First-principles data

formula, space group, method, result
chalcopyrite MgSiAs2, -, SevenNet-l3i5+D3(BJ) (machine-learned potential), unit cell volume 370.1 Å³; number of atoms in the cell 16
rhombohedral Th2Fe15Al2, "R-3m, #166", r2SCAN, unit cell volume (hexagonal axes) 817.9 Å³; number of atoms in the cell 57
tetragonal Pd2ZrSi2, "I4/mmm, #139", HSE06, unit cell volume 157.1 Å³; number of formula units Z 2
hexagonal TaCo3B2, "P63/mmc, #194", r2SCAN, unit cell volume 345.6 Å³; number of atoms in the cell 36
Rb2MoI4Br2, I4/mmm, LDA, unit cell volume (Z = 2) 606.4 Å³; volume per atom 33.69 Å³
C54 TiSi2, Fddd, r2SCAN, unit cell volume 335.1 Å³; number of atoms in the cell 24
rhombohedral Li4CdP2, "R-3m, #166", r2SCAN+rVV10, "unit cell volume (hexagonal axes, Z = 3) 396.5 Å³"
cubic MgHfF6, "Fm-3m, #225", r2SCAN, unit cell volume (32 atoms) 503.0 Å³
trigonal Sc9In3O2, "P-3m1, #164", r2SCAN, unit cell volume 268.0 Å³; number of formula units Z 1; volume per atom 19.14 Å³
orthorhombic ScTaPt2Ga2, "Pmc21, #26", MACE-MPA-0 (machine-learned potential), unit cell volume (Z = 2) 199.4 Å³
orthorhombic HfZrW2Cr2, "Imm2, #44", SevenNet-0 (machine-learned potential), unit cell volume (12 atoms) 203.0 Å³; volume per atom 16.91 Å³
cubic KAuTe, "F-43m, #216", HSE06, unit cell volume (12 atoms) 355.9 Å³; volume per atom 29.66 Å³